Simulation summary

With PET-OMat-S (machine-learned potential), we obtain for VNi2Zn (P4/mmm) a unit cell volume (Z = 1) of 47.86 Å³.

With MACE-MPA-0 (machine-learned potential), we obtain for tetragonal AlInBeTe<sub>4</sub> (I-4) a unit cell volume (Z = 2) of 444.3 Å³ and a volume per atom of 31.73 Å³.

With DFT (LDA), we obtain for Ta2Mn (P21/m) a unit cell volume (Z = 2) of 89.04 Å³.

With DFT-PBEsol, we obtain for tetragonal BiInO<sub>2</sub> (P4mm) a volume of the unit cell of 71.51 Å³, a number of formula units Z of 1 and a volume per atom of 17.88 Å³.